First-principles data

[PET-MAD, harmonic, on a structure that the potential relaxed and DFT didn't] CaTi2N3 (P-3m1): ratio of the lowest phonon gap's upper edge to its lower (1 if there is no gap) by a learned potential = 1, zero-point energy by a learned potential = 69.3 meV per atom, vibrational entropy at 298 K by a learned potential = 94.8 J/(mol K)